Formula	Space group	Method	Result	experimental value
Mg2MnSbN	P4/mmm	HSE06	calculated minimum vertical gap between the valence and conduction bands 1.14 eV	-
thorite (thorium orthosilicate)	-	HSE06	calculated minimum vertical gap between the valence and conduction bands 7.09 eV; ρ_calc 6.69 g/cm³	density = 6.7 g/cm³ (tetragonal, 298 K)
Li5Ni3O8	Cm	r2SCANh	calculated minimum vertical gap between the valence and conduction bands 1.83 eV; ρ_calc 4.50 g/cm³	-
TiGeO3	R-3	HSE06	calculated minimum vertical gap between the valence and conduction bands 2.46 eV	-